Calculated properties

Crystal  Space group  Functional  Result
ordered BaTe0.5Se0.5  P4/mmm, tetragonal  WC  computed Eg^dir 0.905 eV
Pb2HgSn2S5  R-3m, rhombohedral  HISS  computed Eg^dir 0.764 eV; hole effective mass (harmonic mean over directions) 0.293 mₑ